First-principles data

Co3MgMnO8 (C2, #5), for T = 600 K
functional: r²SCAN+U
median speed (heat carriers along the best direction): 4.2 km/s
median lifetime (heat carriers along the best direction): 2.9 ps

Pt2S3Tl (P-3m1, #164), for T = 300 K
functional: r2SCAN
median speed (heat carriers along the best direction): 1.3 km/s
median lifetime (heat carriers along the best direction): 13 ps

O9P2Ti2 (P-1, #2), for T = 300 K
functional: r2SCAN
median speed (heat carriers): 2.8 km/s

RbSb2 (C2/m, #12), for T = 600 K
functional: r²SCAN+rVV10
median speed (heat carriers along the worst direction): 0.87 km/s
median lifetime (heat carriers along the worst direction): 3.8 ps